formula	functional	interfacial energy [J m-2]
AuGa$_{2}$/InAlAs$_{2}$(110)	DFT (r2SCAN)	0.68